SrMnP [P4/nmm], at 4.5 GPa by PBEsol+DMFT → electronic heat capacity coefficient γ 28.290 mJ/(mol K²)
CaIrRh3Sr [R3m, no. 160], +1% (11-20) biaxial strain by PBEsol+DMFT → electronic heat capacity coefficient γ 19.248 mJ/(mol K²)
CuNiSb2 [P-3m1, no. 164], +1% (11-20) biaxial strain by PBEsol+DMFT → electronic heat capacity coefficient γ 3.932 mJ/(mol K²)
Co4FeNi [P3m1, no. 156] by PBEsol+DMFT → electronic heat capacity coefficient γ 87.96 mJ/(mol K²)
Mo3Zn [Pm-3n, no. 223] by PBEsol+DMFT → electronic heat capacity coefficient γ 7.764 mJ/(mol K²)
CoCu16Ru [C2/m, no. 12] by PBEsol+DMFT → electronic heat capacity coefficient γ 99.90 mJ/(mol K²)
Se7Sr3V2 [I4/mmm, no. 139], at 4.5 GPa by PBEsol+DMFT → electronic heat capacity coefficient γ 44.74 mJ/(mol K²)
Ti3S2Se4 [P3m1], -1% biaxial strain in the (0001) plane by PBEsol+DMFT → electronic heat capacity coefficient γ 5.103 mJ/(mol K²)
Cu5IrNi6 [Immm, no. 71] by PBEsol+DMFT → electronic heat capacity coefficient γ 70.86 mJ/(mol K²)
CoAg2Al2 [I4mm], (110) surface, 14.6 Å film by PBEsol+DMFT → electronic heat capacity coefficient γ 16.850 mJ/(mol K²)
Zr3PtPd2Zn3 [P-62m] by PBEsol+DMFT → electronic heat capacity coefficient γ 13.419 mJ/(mol K²)
C2Mo2Ta [R-3m, no. 166] by PBEsol+DMFT → electronic heat capacity coefficient γ 6.085 mJ/(mol K²)
Al4IrNi2Pt [Pmm2, no. 25] by PBEsol+DMFT → electronic heat capacity coefficient γ 6.264 mJ/(mol K²)
Co3Si [Pm-3m, no. 221] by PBEsol+DMFT → electronic heat capacity coefficient γ 31.520 mJ/(mol K²)
Ag6Pd2Ru [Immm, no. 71] by PBEsol+DMFT → electronic heat capacity coefficient γ 59.490 mJ/(mol K²)
CoPdZn6 [P4/mmm, no. 123], at 20 GPa by PBEsol+DMFT → electronic heat capacity coefficient γ 10.256 mJ/(mol K²)
delta′-NNb [P63/mmc, no. 194], biaxially strained by +1% in the (11-20) plane, cell otherwise fixed by PBEsol+DMFT → electronic heat capacity coefficient γ 1.076 mJ/(mol K²); vs measured: unstrained NNb (phase not stated): Sommerfeld coefficient = 2.6 mJ/(mol K²) (low-temperature specific heat)
GeLaORh (100) surface [P4/nmm, no. 129], 10.3 Å thick by PBEsol+DMFT → electronic heat capacity coefficient γ 2.484 mJ/(mol K²)
Co2NiTa (0001) surface [R-3m, no. 166], 12.3 Å thick by PBEsol+DMFT → electronic heat capacity coefficient γ 24.880 mJ/(mol K²)
BaCaCuO3 (100) surface [C2/m, no. 12], 12.4 Å thick by PBEsol+DMFT → electronic heat capacity coefficient γ 2.862 mJ/(mol K²)
VAgAl2 [P4/mmm], (110) surface, 3.9 Å film by PBEsol+DMFT → electronic heat capacity coefficient γ 7.608 mJ/(mol K²)
HfTiAl6 [P-6m2] by PBEsol+DMFT → electronic heat capacity coefficient γ 13.728 mJ/(mol K²)
CrHfTi [Imma, no. 74] by PBEsol+DMFT → electronic heat capacity coefficient γ 15.186 mJ/(mol K²)
S2V [Cmce, no. 64], 2D slab, 4 ML by PBEsol+DMFT → electronic heat capacity coefficient γ 11.205 mJ/(mol K²)